crystal  symmetry  theory  result
triclinic Ba7ZrTa16O48  P1  DFT-PBEsol  cell volume (72 atoms) 1099 Å³
Ag5FCl4  I4/mmm  GFN1-xTB (tight binding)  unit cell volume 438.8 Å³; number of atoms in the cell 20